We ran DFT (PBE) on Ga3Au3Sb2 (space group #25) and found that its volume of the conventional unit cell is 188.5 Å³ and its number of atoms in the cell is 8. We ran HSE06 hybrid DFT on HfZrCoSi2 (space group I-4m2) and found that its volume of the conventional unit cell (Z = 2) is 169.5 Å³. We ran r2SCAN+SOC on Sn2La (space group #227) and found that its volume of the conventional unit cell is 688.2 Å³ and its number of atoms in the cell is 24. We ran MS-B86bl on ZrHf3C2Te2 (space group #156) and found that its volume of the conventional unit cell is 139.8 Å³, its number of formula units Z is 1 and its volume per atom is 17.48 Å³. When InSn (space group Cmme) is calculated with DFT (PBE), the volume of the conventional unit cell (Z = 4) is 223.6 Å³ and the volume per atom is 27.95 Å³. We ran DFT (PBEsol) on chalcopyrite-type zinc silicon phosphide and found that its volume of the conventional unit cell is 298.9 Å³ and its number of formula units Z is 4. When Mo7Ni (space group #123) is calculated with r2SCAN meta-GGA, the volume of the conventional unit cell (Z = 1) is 121.4 Å³ and the volume per atom is 15.17 Å³. When K6AsBi (space group P-6m2) is calculated with SevenNet-l3i5 (machine-learned potential), the volume of the conventional unit cell (Z = 1) is 343.0 Å³. We ran r2SCAN+U on RbFe(SeO3)(SeO4) (space group R-3m) and found that its volume of the conventional unit cell (hexagonal axes, 66 atoms) is 1050 Å³. When Mo2SrTeO9 (space group #4) is calculated with r2SCAN meta-GGA, the volume of the conventional unit cell (Z = 2) is 358.0 Å³. When LaAsTe (space group #62) is calculated with r2SCAN+D4, the volume of the conventional unit cell is 342.8 Å³ and the number of formula units Z is 4. We ran r2SCAN meta-GGA on Cu2AgNi (space group #99) and found that its volume of the conventional unit cell (Z = 1) is 50.59 Å³. When scotlandite (lead sulfite) is calculated with PET-OMat-S (machine-learned potential), the volume of the conventional unit cell (10 atoms) is 154.1 Å³. When WCTe (space group #36) is calculated with PBE+D3(BJ), the volume of the conventional unit cell (12 atoms) is 198.0 Å³. We ran r2SCAN meta-GGA on PaOF3 (space group #91) and found that its volume of the conventional unit cell (20 atoms) is 298.8 Å³ and its volume per atom is 14.94 Å³. When CeTlSe2 (space group #166) is calculated with r2SCAN meta-GGA, the volume of the conventional unit cell (hexagonal axes) is 380.6 Å³ and the number of atoms in the cell is 12.